Calculated properties

1. trigonal Pt1 Rh2 [P3̄m1, no. 164]: r2SCAN meta-GGA energy above hull 18 meV/atom, cohesive energy 5.53 eV/atom, states at Fermi level 1.50 per eV per atom, unenhanced Sommerfeld coefficient 10.62 mJ/(mol K²), density 15.56 g/cm³, formation energy with spin-orbit coupling -0.009 eV/atom
2. rhombohedral Cu7 Sr2 [R3̄m, no. 166]: r2SCAN meta-GGA energy above hull 56 meV/atom, cohesive energy 3.43 eV/atom, states at Fermi level 0.41 per eV per atom, unenhanced Sommerfeld coefficient 8.73 mJ/(mol K²), density 6.83 g/cm³
3. orthorhombic Nb2 Si6 Ti1 [C222, no. 21]: r2SCAN meta-GGA energy above hull 0.0 meV/atom, cohesive energy 5.60 eV/atom, states at Fermi level 0.23 per eV per atom, unenhanced Sommerfeld coefficient 4.95 mJ/(mol K²), density 5.16 g/cm³
4. Sc3Al [P63/mmc]: r2SCAN meta-GGA energy above hull 18 meV/atom, cohesive energy 4.20 eV/atom, states at Fermi level 0.88 per eV per atom, unenhanced Sommerfeld coefficient 8.36 mJ/(mol K²), density 3.07 g/cm³